DFT results

Crystal  Space group  Theory  Energy of mixing from Fr2Na3I5 and Fr2Na3Cl5 in the C2/m structure [meV/atom]
Fr$_{2}$Na$_{3}$I$_{3}$Cl$_{2}$  Cm  HSE06  15.66